{"formula": "orthorhombic KWF6", "sg": "Immm", "xc": "r²SCAN+U", "energy above hull [meV/atom]": 20, "density [g/cm³]": 2.99}